Computed values

BaLiNaO4Sn in I-4, tetragonal by LDA (remark: doubtful: it includes the strain energy of another functional's geometry) -> energy of mixing ΔE_mix (reference states: Li2BaSnO4 and Na2BaSnO4, both in space group I-42m) -13.70 meV per atom